Calculated properties

We ran DFT-r2SCAN on rhombohedral LaNiO3 [R-3c] and found that its shear modulus is 80 GPa and its Young's modulus is 209 GPa. We ran DFT-r2SCAN on monoclinic Cu5Zn4Te3O18 [C2/c] and found that its shear modulus is 40.1 GPa, its Young's modulus is 109 GPa, its Poisson ratio is 0.36, its density is 6.17 g/cm³, its hydrostatic bulk modulus is 132 GPa and its universal anisotropy index is 2.4. When trigonal Ti2TaS6 [P-31m] is calculated with r2SCAN+rVV10, the shear modulus is 32.8 GPa, the Young's modulus is 79.2 GPa, the Poisson ratio is 0.21, the density is 4.47 g/cm³, the hydrostatic bulk modulus is 35.9 GPa and the universal anisotropy index is 4.1. We ran DFT-r2SCAN on tetragonal Ba2CuAu3Ge4 [P-4m2] and found that its shear modulus is 30.8 GPa, its Young's modulus is 81.1 GPa, its Poisson ratio is 0.32, its density is 9.15 g/cm³, its hydrostatic bulk modulus is 74.3 GPa and its universal anisotropy index is 0.15. We ran DFT-r2SCAN on hexagonal Zr2Nb3Ru [P6_3/mmc] and found that its shear modulus is 56.8 GPa, its Young's modulus is 153 GPa, its Poisson ratio is 0.34, its density is 8.07 g/cm³, its hydrostatic bulk modulus is 163 GPa and its universal anisotropy index is 0.10. We ran r2SCAN+U on beta-BaV2(P2O7)2 and found that its shear modulus is 43.5 GPa, its Young's modulus is 104 GPa, its Poisson ratio is 0.19, its density is 3.41 g/cm³, its hydrostatic bulk modulus is 53.5 GPa and its universal anisotropy index is 0.49. We ran DFT-r2SCAN on tetragonal Am2Ti2O5S2 [I4/mmm] and found that its shear modulus is 63.6 GPa, its Young's modulus is 165 GPa, its Poisson ratio is 0.30, its density is 7.14 g/cm³, its hydrostatic bulk modulus is 132 GPa and its universal anisotropy index is 0.68. When orthorhombic Y3InSe6 [Cmc2_1] is calculated with r2SCAN+rVV10, the shear modulus is 27.7 GPa, the Young's modulus is 71.7 GPa, the Poisson ratio is 0.30, the density is 5.35 g/cm³, the hydrostatic bulk modulus is 58.0 GPa and the universal anisotropy index is 0.53.